At the PET-OMat-S (machine-learned potential) level, Ni₄PtFe₂ (space group Cm, No. 8) shows a conventional cell volume of 166.2 Å³, a number of formula units Z of 2 and a volume per atom of 11.87 Å³.